Pa2SnO6 (P-1, triclinic) was studied in r2SCAN, where its cell volume V (Z = 2) equals 259.6 Å³ and its volume per atom equals 14.42 Å³.
Sc4AsS3 (I4/mmm) was studied in MACE-MPA-0 (machine-learned potential), where its cell volume V (Z = 2) equals 294.0 Å³.
Within r2SCAN+rVV10, Ca5Mn3O8 (F222, orthorhombic) is found to have a unit cell volume of 798.1 Å³ and a number of atoms in the cell of 64.
Within PBE, SO3 (R-3c, rhombohedral) is found to have a conventional cell volume (hexagonal axes) of 194.4 Å³ and a number of atoms in the cell of 24.
Within MACE-MPA-0 (machine-learned potential), Cr2Co3Ir3 (Fmmm, orthorhombic) is found to have a cell volume V (32 atoms) of 404.1 Å³.
Within r2SCAN, Li3Ce3BeB2 (P-62m) is found to have a cell volume V of 156.1 Å³ and a number of formula units Z of 1.
Within PBEsol, AgCuNiSn (Pmn2_1, orthorhombic) is found to have a conventional cell volume of 118.5 Å³ and a number of atoms in the cell of 8.
Within PET-OMat-S (machine-learned potential), Ta6Mo3W2Co (Immm) is found to have a unit cell volume of 397.4 Å³, a number of formula units Z of 2 and a volume per atom of 16.56 Å³.
Within r2SCAN, TiMnIrRu (P4/nmm, tetragonal) is found to have a unit cell volume of 114.3 Å³, a number of atoms in the cell of 8 and a volume per atom of 14.29 Å³.
Within GFN1-xTB (tight binding), ordered AlP0.5As0.5 (Cm, monoclinic) is found to have a cell volume of 171.5 Å³ and a number of atoms in the cell of 8.
K2HgSiSSe3 (Cm, monoclinic) was studied in HSE06, where its volume of the conventional unit cell equals 459.9 Å³ and its number of formula units Z equals 2.
Within r2SCAN, BiHfTaO6 (Pna2_1, orthorhombic) is found to have a unit cell volume of 475.2 Å³ and a number of atoms in the cell of 36.
MoP6 (Cmmm, orthorhombic) was studied in r2SCAN, where its unit cell volume (28 atoms) equals 505.4 Å³.
Within MACE-MPA-0 (machine-learned potential), Ti3ZrBi2P2 (P-6m2, hexagonal) is found to have a unit-cell volume of 313.3 Å³ and a number of formula units Z of 2.
PtI2 (C2/m) was studied in r2SCAN+rVV10, where its unit cell volume (Z = 2) equals 201.7 Å³.
SmNi9Ga2 (R-3m) was studied in PBE, where its volume of the conventional unit cell (hexagonal axes) equals 470.2 Å³ and its number of formula units Z equals 3.
Within SevenNet-0 (machine-learned potential), ordered HfSb0.5As0.25P0.25 (P-3m1, trigonal) is found to have a volume of the unit cell of 169.9 Å³ and a number of atoms in the cell of 8.
Within vdW-DF-cx, SrPdZnGa2 (I-4m2, tetragonal) is found to have a conventional cell volume (10 atoms) of 199.8 Å³.
Rb4Cu3AuO8 (Cm, monoclinic) was studied in PBEsol (remark: doubtful: it relaxed to a cell whose proportions differ from the given one's by over 8%), where its conventional cell volume equals 634.3 Å³ and its number of formula units Z equals 2.
CdHgS2 (R3m, rhombohedral) was studied in PET-MAD-S 1.6 (machine-learned potential), where its volume of the conventional unit cell (hexagonal axes) equals 309.0 Å³ and its number of formula units Z equals 3.
Li2Ni3Zn4 (P-3m1, trigonal) was studied in r2SCAN, where its unit cell volume (9 atoms) equals 106.6 Å³ and its volume per atom equals 11.85 Å³.
ZrTaN2 (P-6m2, hexagonal) was studied in PBE, where its volume of the unit cell (4 atoms) equals 53.28 Å³.
Within optB86b-vdW, CaYGaSi (Amm2, orthorhombic) is found to have a cell volume (8 atoms) of 185.9 Å³ and a volume per atom of 23.24 Å³.
RbMgSb (P4/nmm, tetragonal) was studied in r2SCAN, where its unit cell volume equals 205.1 Å³ and its number of atoms in the cell equals 6.